Mg2Fe3O8 (space group C2/m) was studied in r2SCAN+U, where its magnetisation equals 0.17 T and its spin polarisation at Fermi level equals 100 %.

Within r2SCAN meta-GGA, V3Rh5Pd (space group P63/mcm) is found to have a magnetisation of 0.18 T and a spin polarisation at Fermi level of -1 %.

Ti2FeNi (space group Fm-3m) was studied in r2SCAN meta-GGA, where its magnetisation equals 0.23 T and its spin polarisation at Fermi level equals -22 %.

Within r2SCAN meta-GGA, TiRhPtSn (space group I-4m2) is found to have a magnetisation of 0.16 T and a spin polarisation at Fermi level of 24 %.

Ba2CaAl (space group Imm2) was studied in r2SCAN meta-GGA, where its magnetisation equals 0.002 T and its spin polarisation at Fermi level equals 6 %.

VIr2Pd (space group Amm2) was studied in r2SCAN meta-GGA, where its magnetisation equals 0.022 T and its spin polarisation at Fermi level equals 11 %.

AgVI3 (space group R-3) was studied in r2SCAN+U+rVV10, where its magnetisation equals 0.22 T.

RbPuF6 (space group R-3) was studied in r2SCAN meta-GGA, where its magnetisation equals 0.26 T.

Sr2MnAlO6 (space group Fm-3m) was studied in r2SCAN+U, where its magnetisation equals 0.42 T and its spin polarisation at Fermi level equals -95 %.

Within r2SCAN meta-GGA, Mg2TiPt3 (space group P4/mmm) is found to have a magnetisation of 0.082 T and a spin polarisation at Fermi level of 26 %.

BaNbF6 (space group R-3m) was studied in r2SCAN meta-GGA, where its magnetisation equals 0.061 T.

CrCoRuSi (space group F-43m) was studied in r2SCAN meta-GGA, where its magnetisation equals 0.73 T and its spin polarisation at Fermi level equals 100 %.